Computed values

[rVV10] Hf₃S₄SeTe [#8]: volume of the conventional unit cell = 450.6 Å³, number of formula units Z = 2
[TM] VRh [Cmmm]: unit cell volume = 107.2 Å³, number of atoms in the cell = 8, volume per atom = 13.40 Å³
[r²SCAN] Nb₃Fe₃Si₂ [#166]: cell volume V (hexagonal axes, 72 atoms) = 990.7 Å³
[SCAN] Li₂CdZnGeO₅ [#4]: conventional cell volume = 469.6 Å³, number of atoms in the cell = 40, volume per atom = 11.74 Å³
[r²SCAN] rhodium metal [#166]: unit cell volume (hexagonal axes, 9 atoms) = 123.8 Å³
[r2SCAN+U] Ca₂Mo₃O₈ [#2]: unit cell volume = 174.6 Å³, number of formula units Z = 1
[SCAN+rVV10] Be₂PdO₄ [#65]: conventional cell volume = 117.5 Å³, number of atoms in the cell = 14, volume per atom = 8.390 Å³
[r²SCAN] Co₂Pt [#71]: volume of the conventional unit cell = 75.12 Å³, number of atoms in the cell = 6
[LDA] ilmenite-type sodium niobium oxide [#148]: unit cell volume (hexagonal axes) = 373.5 Å³, number of atoms in the cell = 30
[PBEsol] Ti2W7 [P-3m1]: volume of the unit cell = 139.7 Å³, number of atoms in the cell = 9, volume per atom = 15.52 Å³
[PET-OMat-S (machine-learned potential)] HfV₂WO₁₀ [#75]: conventional cell volume (14 atoms) = 195.7 Å³
[r²SCAN] epsilon-vanadium oxyphosphate [#9]: volume of the conventional unit cell = 327.3 Å³, number of atoms in the cell = 28
[WC] tungsten trisulphide [#221]: unit-cell volume (Z = 1) = 100.3 Å³
[PBEsol] Cr₃N [#182]: volume of the unit cell = 79.07 Å³, number of formula units Z = 2
[r²SCAN] Ca₃LaAu₄ [#229]: cell volume = 387.5 Å³, number of formula units Z = 2, volume per atom = 24.22 Å³
[PBE] Ta4CoP [P4/mcc]: volume of the conventional unit cell (12 atoms) = 188.3 Å³